DFT results

compound	space group	case	method	remark	pair association energy (negative favors association) [eV]
Au₃Cd₂Cu₁₀La₆Sn₉	C2, #5	intermediate pair configuration	hybrid DFT (HSE06)	doubtful: it includes the strain energy of another functional's geometry	-0.064
CdS₁₀Te₆Zn₁₅	Cm, #8	near pair	r²SCAN+SOC	doubtful: it includes the strain energy of another functional's geometry	-0.015